DFT results

As₂O₂Te (space group I4/mmm); r2SCAN+rVV10; unit cell volume (10 atoms) 156.3 Å³